When Sr2PbTiO6 in Amm2 is calculated with PBEsol, the unit cell volume (Z = 2) is 285.8 Å³. When tetragonal BaCaHf2O6 in I4mm, #107 is calculated with PBE, the cell volume is 287.3 Å³, the number of formula units Z is 2 and the volume per atom is 14.37 Å³. When tetragonal Li2BaTiO4 in I-42m, #121 is calculated with MACE-MPA-0 (machine-learned potential), the unit cell volume (16 atoms) is 220.1 Å³. We ran r2SCAN on YCoGa4 in Pmma and found that its unit cell volume is 198.7 Å³ and its number of atoms in the cell is 12. When tetragonal CaCd4Zn2 in I4/mmm, #139 is calculated with HISS, the unit cell volume (Z = 2) is 295.7 Å³. When monoclinic TaPt2S3Te2Se in Cm, #8 is calculated with HSE06+D3(BJ), the cell volume (Z = 2) is 361.4 Å³. We ran SevenNet-0 (machine-learned potential) on Pd4NiAgIn6 in I4/mmm and found that its unit-cell volume is 433.7 Å³, its number of formula units Z is 2 and its volume per atom is 18.07 Å³. When monoclinic AlGa3P3As in Cm, #8 is calculated with PBEsol, the conventional cell volume is 332.7 Å³ and the number of formula units Z is 2. When tetragonal MoIr6Ga in P4/mmm, #123 is calculated with r²SCAN+D3(BJ), the volume of the conventional unit cell (8 atoms) is 113.1 Å³. When CaRuIrAs2 in I-4m2 is calculated with LDA, the conventional cell volume is 177.3 Å³, the number of atoms in the cell is 10 and the volume per atom is 17.73 Å³. When tetragonal LuSeF in P4/nmm, #129 is calculated with PET-MAD-S 1.6 (machine-learned potential), the unit cell volume (6 atoms) is 101.5 Å³. We ran r2SCAN on hexagonal Zr6CuP2 in P-62m, #189 and found that its unit cell volume is 170.3 Å³ and its number of formula units Z is 1. We ran r2SCAN on monoclinic V4W4Mo5 in C2/m, #12 and found that its unit cell volume (26 atoms) is 389.2 Å³. When trigonal LiInTe2 (lithium indium telluride) in P-3m1, #164 is calculated with HSE06, the volume of the conventional unit cell (Z = 1) is 107.6 Å³. When tetragonal NaAgO in P4/nmm, #129 is calculated with SevenNet-l3i5 (machine-learned potential), the volume of the conventional unit cell is 91.57 Å³, the number of formula units Z is 2 and the volume per atom is 15.26 Å³. We ran r2SCAN on cubic Cs7LiSi8 in Pa-3, #205 and found that its cell volume is 2421 Å³ and its number of formula units Z is 4. When tetragonal Sc3ZrPd2 in P4/mmm, #123 is calculated with r2SCAN, the volume of the unit cell (6 atoms) is 118.6 Å³. We ran r²SCAN+rVV10 on trigonal CdGe2I6 in P-31m, #162 and found that its volume of the conventional unit cell is 321.2 Å³ and its number of atoms in the cell is 9. We ran PBEsol on monoclinic Sc2GaN3 in Pm, #6 and found that its volume of the unit cell (12 atoms) is 159.4 Å³. We ran HSEsol on cubic EuTiO3 (europium titanate) in Pm-3m, #221 and found that its volume of the unit cell (Z = 1) is 57.60 Å³. When tetragonal CdSn2Se3 in I4/mmm, #139 is calculated with PBEsol, the unit cell volume (Z = 2) is 301.2 Å³. We ran PBE+U on monoclinic Mn3CuP4O16 in Pm, #6 and found that its conventional cell volume (Z = 1) is 303.4 Å³. We ran LDA on TaWC2 in P4/mmm and found that its conventional cell volume (4 atoms) is 41.73 Å³ and its volume per atom is 10.43 Å³. When rhombohedral GaAlO3 in R3c, #161 is calculated with PW91, the volume of the unit cell (hexagonal axes, Z = 6) is 282.8 Å³ and the volume per atom is 9.427 Å³. When triclinic CdSb2F12 in P-1, #2 is calculated with r²SCAN+rVV10, the unit cell volume is 206.4 Å³ and the number of atoms in the cell is 15. When rhombohedral KInI3 in R-3, #148 is calculated with SCAN, the unit cell volume (hexagonal axes) is 1327 Å³ and the number of formula units Z is 6. When monoclinic WCl4 (tungsten tetrachloride) in C2/m, #12 is calculated with r2SCAN, the unit cell volume (Z = 4) is 496.0 Å³ and the volume per atom is 24.80 Å³. When rhombohedral Sc4YN5 in R-3m, #166 is calculated with PBE, the cell volume (hexagonal axes, 30 atoms) is 363.5 Å³ and the volume per atom is 12.12 Å³. When Sc3Co2Zn in P4/mmm is calculated with r2SCAN, the volume of the conventional unit cell (6 atoms) is 99.66 Å³. When ScTiS3 in R-3 is calculated with r2SCAN, the volume of the unit cell (hexagonal axes, Z = 6) is 605.7 Å³. When rhombohedral Pb2O3 (lead sesquioxide) in R-3c, #167 is calculated with r2SCAN, the conventional cell volume (hexagonal axes) is 451.2 Å³ and the number of atoms in the cell is 30. We ran r²SCAN+rVV10 on rhombohedral BaBi2S4 in R-3m, #166 and found that its conventional cell volume (hexagonal axes) is 583.8 Å³ and its number of atoms in the cell is 21.